r2SCAN+rVV10 predicts that a hexagonal CdBr2(0001) [4H polytype]/tetragonal Mg2NF(001) stack has a separation work of 0.265 J m⁻², a minimum distance across the interface d_min of 2.91 Å and an interface dipole potential of 0.0862 eV.